Simulation summary

1. BaCuSb₃ (Cmcm, orthorhombic): r2SCAN+rVV10 V/N 27.7 Å3/atom
2. Mg3V2O8 (Cmce): r2SCAN V/N 11.0 Å3/atom
3. CoPd₄In₃ (P2/m, monoclinic): PBEsol V/N 15.9 Å3/atom
4. Si₂Te₃S (C2, monoclinic): PET-MAD-S 1.6 (machine-learned potential) V/N 31.3 Å3/atom
5. ReRuIr4 (P2/m): r2SCAN V/N 14.2 Å3/atom
6. Na₇Bi₂Nb₅O₂₁ (R3̄, rhombohedral): r2SCAN V/N 13.2 Å3/atom
7. Na₂ScSbTe₄ (P2/m, monoclinic): MACE-MPA-0 (machine-learned potential) V/N 30.9 Å3/atom
8. C6H9N3S2 (P21), -1.5% biaxial strain in the (001) plane: HSE06+D3(BJ) (remark: doubtful: the cell isn't fully relaxed) V/N 11.4 Å3/atom